{"compound": "C8H7NS2", "space_group": "P21", "method": "rVV10", "unit-cell volume [Å³]": 396.7, "number of formula units Z": 2, "volume per atom [Å³]": 11.02}
{"compound": "rock-salt MgSe", "space_group": "Fm-3m", "method": "SCAN+rVV10", "unit-cell volume [Å³]": 161.6, "number of formula units Z": 4}
{"compound": "C18H14O2S2", "space_group": "P-1", "method": "HSE06+D3(BJ)", "cell volume V [Å³]": 374.4, "number of atoms in the cell": 36}
{"compound": "orthorhombic Ti4W4Co4Ni3Pt", "space_group": "Immm", "method": "r2SCAN", "cell volume [Å³]": 422.0, "number of atoms in the cell": 32}
{"compound": "Li2NbO3", "space_group": "C2/m", "method": "r2SCAN", "volume of the unit cell (Z = 4) [Å³]": 229.0}
{"compound": "wurtzite InP", "space_group": "P6_3mc", "method": "LDA", "cell volume (Z = 2) [Å³]": 98.49}
{"compound": "monoclinic Mn2Fe2Al7", "space_group": "C2/m", "method": "BEEF-vdW", "remark": "doubtful", "unit-cell volume [Å³]": 303.0, "number of formula units Z": 2}
{"compound": "tetragonal BaP2N4", "space_group": "I-4m2", "method": "r2SCAN", "volume of the conventional unit cell [Å³]": 421.4, "number of formula units Z": 4}
{"compound": "monoclinic Li2In2GeSe6", "space_group": "Cc", "method": "PBE0", "unit-cell volume [Å³]": 1169, "number of atoms in the cell": 44, "volume per atom [Å³]": 26.57}
{"compound": "Ba2H2Br3Cl", "space_group": "Pm", "method": "PET-OMat-S (machine-learned potential)", "cell volume [Å³]": 232.3, "number of atoms in the cell": 8, "volume per atom [Å³]": 29.03}
{"compound": "Mo2H", "space_group": "C2/m", "method": "N12", "cell volume V [Å³]": 66.39, "number of formula units Z": 2}
{"compound": "tetragonal Mo2ReB2", "space_group": "P4/mbm", "method": "r2SCAN", "cell volume V (Z = 2) [Å³]": 111.8}
{"compound": "hexagonal Nb2GeB2", "space_group": "P-6m2", "method": "r2SCAN", "unit cell volume [Å³]": 61.80, "number of formula units Z": 1}
{"compound": "hexagonal Nb6FeSb2", "space_group": "P-62m", "method": "r2SCAN+rVV10", "unit cell volume (9 atoms) [Å³]": 162.0}
{"compound": "monoclinic In4N3Cl3", "space_group": "Cm", "method": "PBEsol", "unit-cell volume [Å³]": 411.8, "number of formula units Z": 2}
{"compound": "rhombohedral Bi2Se2S", "space_group": "R-3m", "method": "HSE06+D3", "unit cell volume (hexagonal axes) [Å³]": 394.6, "number of formula units Z": 3, "volume per atom [Å³]": 26.31}
{"compound": "W2S3Se", "space_group": "Pmn21", "method": "PBE+D3(BJ)", "volume of the unit cell [Å³]": 216.1, "number of atoms in the cell": 12}
{"compound": "BeCd6S7", "space_group": "R3m", "method": "r2SCAN", "cell volume (hexagonal axes) [Å³]": 1003, "number of atoms in the cell": 42}
{"compound": "trigonal InAl5As4P2", "space_group": "P3m1", "method": "PBEsol", "unit cell volume [Å³]": 274.6, "number of atoms in the cell": 12}
{"compound": "FeNi", "space_group": "Pm-3m", "method": "PBE", "conventional cell volume (2 atoms) [Å³]": 23.20}
{"compound": "hexagonal Y5Mg", "space_group": "P-6m2", "method": "PBEsol", "unit cell volume [Å³]": 180.9, "number of atoms in the cell": 6}
{"compound": "orthorhombic CoSi", "space_group": "Pnma", "method": "PBE", "unit cell volume (8 atoms) [Å³]": 93.21, "volume per atom [Å³]": 11.65}
{"compound": "cubic perovskite BaMoO3", "space_group": "Pm-3m", "method": "SevenNet-l3i5 (machine-learned potential)", "unit-cell volume (Z = 1) [Å³]": 71.64}
{"compound": "monoclinic Mg2PdAu8", "space_group": "C2/m", "method": "r2SCAN", "cell volume V (Z = 2) [Å³]": 376.2}
{"compound": "orthorhombic SrCaGe", "space_group": "Pnma", "method": "PET-OMAD-S (machine-learned potential)", "conventional cell volume [Å³]": 354.0, "number of atoms in the cell": 12}
{"compound": "trigonal Nb2SnSSe5", "space_group": "P3m1", "method": "LDA", "cell volume V (Z = 1) [Å³]": 195.1, "volume per atom [Å³]": 21.68}
{"compound": "monoclinic Ti5Te6", "space_group": "C2/m", "method": "r2SCAN+D4", "unit cell volume (44 atoms) [Å³]": 1073, "volume per atom [Å³]": 24.39}
{"compound": "tetragonal Ti2TaFe", "space_group": "I4/mmm", "method": "PBEsol", "unit-cell volume (Z = 4) [Å³]": 237.2}
{"compound": "tetragonal V8Ta", "space_group": "I4/mmm", "method": "r2SCAN", "unit cell volume [Å³]": 249.9, "number of formula units Z": 2, "volume per atom [Å³]": 13.88}
{"compound": "orthorhombic Co5PdAl6", "space_group": "Cmmm", "method": "PBEsol", "volume of the unit cell [Å³]": 282.3, "number of formula units Z": 2}
{"compound": "orthorhombic Ag2HgSI2", "space_group": "Cmc2_1", "method": "r2SCAN", "cell volume [Å³]": 761.8, "number of atoms in the cell": 24, "volume per atom [Å³]": 31.74}
{"compound": "trigonal Ge3Si", "space_group": "P3m1", "method": "GFN1-xTB (tight binding)", "unit cell volume [Å³]": 189.1, "number of atoms in the cell": 8}